| compound | symmetry | functional | result |
|---|---|---|---|
| potassium niobium selenide (K3NbSe4) | No. 217 | PET-OMat-S (machine-learned potential) | unit cell volume (Z = 2) 541.3 Å³ |
| titanium antimonide (Ti5Sb3) | No. 193 | PBEsol | unit cell volume (16 atoms) 294.1 Å³ |
| Sr4BrCl7 | No. 6 | LDA | unit cell volume 337.7 Å³; number of formula units Z 1; volume per atom 28.14 Å³ |
| yttrium gallium telluride (YGaTe2) | No. 166 | r2SCAN+D4 | unit cell volume (hexagonal axes) 370.1 Å³; number of atoms in the cell 12 |
| gallium aluminum boride (Ga2AlB3) | No. 2 | r2SCAN | unit cell volume (72 atoms) 913.0 Å³ |
| wurtzite GaP | No. 186 | GFN1-xTB (tight binding) | unit cell volume (Z = 2) 90.14 Å³ |
| TiNi2Al5 intermetallic | No. 139 | PET-OMat-S (machine-learned potential) | unit cell volume (Z = 2) 222.8 Å³ |
| LaZrNi2Ge2 | P-3m1 | optPBE-vdW | unit cell volume (Z = 1) 112.5 Å³ |
| zirconium carbide (Zr2C) | No. 164 | r2SCAN-L | unit cell volume (3 atoms) 52.09 Å³; volume per atom 17.36 Å³ |
| TaW5 intermetallic | No. 164 | LAK | unit cell volume 100.8 Å³; number of atoms in the cell 6; volume per atom 16.80 Å³ |
| zirconium gallium antimonide (Zr5GaSb2) | No. 140 | PBE | unit cell volume 687.0 Å³; number of atoms in the cell 32 |
| URhPdGaGe | No. 129 | r2SCAN | unit cell volume (10 atoms) 181.0 Å³; volume per atom 18.10 Å³ |
| A15 Nb3Sn | - | vdW-DF-cx | unit cell volume (Z = 2) 146.0 Å³ |
| CaMn3Fe3P4 | P-6m2 | PBE | unit cell volume 136.7 Å³; number of atoms in the cell 11 |
| rubidium platinum sulfide (Rb4Pt3S5) | No. 161 | r2SCAN | unit cell volume (hexagonal axes, Z = 12) 4054 Å³ |
| niobium selenide (Nb3Se2) | No. 139 | r2SCAN+rVV10 | unit cell volume (Z = 2) 195.6 Å³ |
| niobium zirconium titanium nitride (NbZrTiN3) | No. 42 | r2SCAN | unit cell volume 261.0 Å³; number of atoms in the cell 24; volume per atom 10.87 Å³ |
| Gd3FeO6 | Cmc21 | r2SCAN | unit cell volume 554.8 Å³; number of formula units Z 4 |
| hafnium ruthenium germanide (Hf2RuGe) | No. 11 | PBEsol | unit cell volume (Z = 2) 143.7 Å³; volume per atom 17.97 Å³ |
| stannite Ag2ZnSnS4 | - | vdW-DF-C09 | unit cell volume (16 atoms) 365.1 Å³ |
| potassium magnesium vanadium oxide (KMgVO4) | No. 148 | r2SCAN | unit cell volume (hexagonal axes) 638.0 Å³; number of atoms in the cell 42 |
| TaRu3RhAl3 intermetallic | No. 38 | PBEsol | unit cell volume 220.2 Å³; number of formula units Z 2 |
| In2TeSe | No. 8 | PBE+D3(BJ) | unit cell volume (32 atoms) 906.0 Å³; volume per atom 28.31 Å³ |
| Sr4Bi3 | I-43d | PBE | unit cell volume (Z = 4) 1068 Å³ |
| rubidium strontium iron arsenide (RbSrFe4As4) | No. 12 | SevenNet-l3i5 (machine-learned potential) | unit cell volume 388.5 Å³; number of atoms in the cell 20 |
| ZnAl4As4Se | No. 160 | MACE-MPA-0 (machine-learned potential) | unit cell volume (hexagonal axes, 30 atoms) 702.2 Å³; volume per atom 23.41 Å³ |
| LiCaBO3 | No. 174 | r2SCAN | unit cell volume 199.1 Å³; number of atoms in the cell 18 |
| Co7NiPt2 intermetallic | No. 123 | r2SCAN | unit cell volume (Z = 1) 119.2 Å³ |
| KLi2BN2 | I4/mmm | r2SCAN | unit cell volume (12 atoms) 140.0 Å³ |
| Be2Ge2PBiAs2 | No. 5 | PBEsol | unit cell volume (16 atoms) 330.5 Å³ |
| beryllonite (NaBePO4) | - | B3LYP | unit cell volume (84 atoms) 922.3 Å³; volume per atom 10.98 Å³ |
| CaLa14Mg | P4/mmm | r2SCAN | unit cell volume 605.6 Å³; number of atoms in the cell 16 |